Computed values

r2SCAN gives Mg8Zn2Sn (space group C2/m) a width of the hyperbolic frequency range of 0.00 eV and an average interband contribution to Im(ε) in the 800–2500 nm range of 56. r2SCAN gives RhNi₂Sb (space group P4/mmm, #123) a width of the hyperbolic frequency range of 0.00 eV and an average interband contribution to Im(ε) in the 800–2500 nm range of 46.